DFT results

formula & symmetry & theory & result \\
\hline
orthorhombic Pb$_2$ReC$_5$N$_5$ & Imm2, #44 & r2SCAN+rVV10 & unit cell volume 522.9 Å³; number of formula units Z 2 \\
tetragonal SnGe$_2$S$_3$ & P4/mmm, #123 & DFT (LDA) & cell volume (12 atoms) 247.3 Å³ \\
monoclinic Sn$_3$SiGe$_2$O$_{12}$ & P2, #3 & DFT-PBE & unit cell volume 305.1 Å³; number of formula units Z 1 \\
tetragonal GaInCu$_2$Ag$_2$Sc$_2$ & P$\bar{4}$m2, #115 & vdW-DF3-opt1 & unit cell volume 132.2 Å³; number of formula units Z 1 \\
rhombohedral Sn$_2$Cu$_2$Mg$_2$Sr & R$\bar{3}$m, #166 & DFT-PBEsol & unit cell volume (hexagonal axes) 460.1 Å³; number of formula units Z 3; volume per atom 21.91 Å³ \\
triclinic C$_4$H$_{12}$I$_4$N$_2$ & P$\bar{1}$, #2 & DFT-PBEsol & cell volume (Z = 1) 320.7 Å³ \\
cubic Au$_2$MgLi & Fm$\bar{3}$m, #225 & DFT (r2SCAN) & volume of the unit cell 260.3 Å³; number of formula units Z 4 \\
hexagonal Al$_3$Ni$_2$CoZr$_3$ & P$\bar{6}$2m, #189 & PET-OMat-S (machine-learned potential) & unit-cell volume (9 atoms) 143.5 Å³ \\
trigonal GaInSb$_2$ & P3m1, #156 & SevenNet-0 (machine-learned potential) & cell volume 133.1 Å³; number of formula units Z 1; volume per atom 33.29 Å³ \\
hexagonal CoLaAs & P6$_3$/mmc, #194 & DFT-PBE & cell volume V (12 atoms) 247.3 Å³; volume per atom 20.61 Å³ \\
TaS2 & R-3m & rev-vdW-DF2 & volume of the unit cell (hexagonal axes, Z = 6) 348.4 Å³; volume per atom 19.36 Å³ \\
rhombohedral AlSc$_5$N$_6$ & R32, #155 & DFT-PBEsol & cell volume (hexagonal axes, 36 atoms) 455.4 Å³; volume per atom 12.65 Å³ \\
orthorhombic Sn$_4$Ga$_2$Pt$_2$SrBa & Amm2, #38 & r2SCAN+rVV10 & cell volume 486.8 Å³; number of formula units Z 2 \\
AgCNH2S2 & I-42d & DFT (r2SCAN) & unit-cell volume 781.8 Å³; number of formula units Z 8; volume per atom 13.96 Å³ \\
AlMoO3(PO4) & R3 & r2SCAN+rVV10 & volume of the unit cell (hexagonal axes, Z = 24) 3485 Å³ \\
orthorhombic Ga$_3$InTi$_2$Dy & Fmm2, #42 & DFT-PBEsol & unit cell volume 509.0 Å³; number of formula units Z 4 \\
YCo3B2 & P6/mmm & r2SCAN0 & unit cell volume 68.94 Å³; number of atoms in the cell 6 \\
tetragonal BiAgOTe & P4/nmm, #129 & DFT-PBEsol & volume of the unit cell (Z = 2) 164.6 Å³; volume per atom 20.58 Å³ \\
orthorhombic ordered CdS$_{0.75}$Se$_{0.25}$ & Amm2, #38 & DFT-PBE & unit cell volume (16 atoms) 431.9 Å³; volume per atom 26.99 Å³ \\
Fe7Pd & R-3m & DFT (r2SCAN) & unit cell volume (hexagonal axes, Z = 3) 295.2 Å³ \\
fcc Al & - & SCAN & unit cell volume (4 atoms) 64.33 Å³; volume per atom 16.08 Å³ \\
monoclinic Ni$_2$K$_6$O$_5$ & C2/m, #12 & PBE+U & unit-cell volume 520.3 Å³; number of atoms in the cell 26; volume per atom 20.01 Å³ \\
tetragonal Mg$_2$Na$_2$CS & P4mm, #99 & DFT-PBEsol & unit cell volume 107.7 Å³; number of atoms in the cell 6 \\
Fe2CoPt3 & P2/m & SevenNet-0 (machine-learned potential) & unit cell volume 82.83 Å³; number of atoms in the cell 6 \\